Calculated properties

Sr2NiMoO6 (Fm-3m) by r²SCAN+U -> energy separation to the next valence band of the same spin 0.00 eV
CuTiTeO6 (C2/c) by r2SCAN -> energy separation to the next valence band of the same spin 0.00 eV
MgFeNpO6 (P-31c) by r²SCAN+U -> energy separation to the next valence band of the same spin 0.00 eV
Ag3ReBr2F6 (C2/m) by r2SCAN -> energy separation to the next valence band of the same spin 0.09 eV
NaV(HPO4)2 (C2/c) by r²SCAN+U -> energy separation to the next valence band of the same spin 0.00 eV
NaAg5F8 (C2) by r2SCAN -> energy separation to the next valence band of the same spin 0.12 eV
BaRhV2O8 (P-3) by r2SCAN -> energy separation to the next valence band of the same spin 0.06 eV
CaPd(CO3)2 (R-3) by r2SCAN -> energy separation to the next valence band of the same spin 0.03 eV
Na4LiNp3N8 (R-3m) by r2SCAN -> energy separation to the next valence band of the same spin 0.04 eV
Sr2IrO5 (Pnma) by r2SCAN -> energy separation to the next valence band of the same spin 0.00 eV
C18H18CoN4O6 (P-1) by r²SCAN+rVV10 -> energy separation to the next valence band of the same spin 0.10 eV, energy separation between the spin-up and spin-down valence-band maxima 0.34 eV
Na2TlNpS4 (P2/m) by r2SCAN -> energy separation to the next valence band of the same spin 0.07 eV
Fr4AmO5 (C2) by r2SCAN -> energy separation to the next valence band of the same spin 0.23 eV
ordered NaHg0.5Zn0.5F4 (P-1) by r2SCAN -> energy separation to the next valence band of the same spin 0.63 eV
SrCrOsO6 (P312) by r2SCAN -> energy separation to the next valence band of the same spin 0.11 eV
K2NaPdF6 (I4/mmm) by r2SCAN -> energy separation to the next valence band of the same spin 1.12 eV
K3AgPu2O9 (P-3m1) by r2SCAN -> energy separation to the next valence band of the same spin 0.00 eV
KCrW2O8 (P-3m1) by r²SCAN+U -> energy separation to the next valence band of the same spin 0.05 eV
Cs2NaMoCl6 double perovskite by r²SCAN+U+rVV10 -> energy separation to the next valence band of the same spin 0.11 eV
C14H14Cl2CuN2 (P-1) by r²SCAN+rVV10 -> energy separation to the next valence band of the same spin 0.00 eV
CaMnOS (Pnma) by r2SCAN -> energy separation to the next valence band of the same spin 0.00 eV
PbIn2NpBr8 (P2/m) by r²SCAN+rVV10 -> energy separation to the next valence band of the same spin 0.15 eV
CmTiO3Cl (C2/m) by r2SCAN -> energy separation to the next valence band of the same spin 0.04 eV
Mg30CrSnO32 (P4/mmm) by r²SCAN+U -> energy separation to the next valence band of the same spin 0.60 eV
GdCrSeO6 (P-31c) by r²SCAN+U -> energy separation to the next valence band of the same spin 0.00 eV
Tl2MnCl2F2 (I4/mmm) by r²SCAN+U+rVV10 -> energy separation to the next valence band of the same spin 0.00 eV
Rb3KRh2O6 (C2/m) by r2SCAN -> energy separation to the next valence band of the same spin 0.29 eV
RbCmSe4 (P4/nbm) by r²SCAN+rVV10 -> energy separation to the next valence band of the same spin 0.56 eV
SrCrF5 (C2/c) by r²SCAN+U -> energy separation to the next valence band of the same spin 0.11 eV
Cs3Er3US8 (R-3m) by r²SCAN+rVV10 -> energy separation to the next valence band of the same spin 0.06 eV
TlBaUBr6 (P-31c) by r²SCAN+U -> energy separation to the next valence band of the same spin 0.00 eV, energy separation between the spin-up and spin-down valence-band maxima 1.90 eV
Sr2Fe(BO3)2 (C2/m) by r²SCAN+U -> energy separation to the next valence band of the same spin 1.15 eV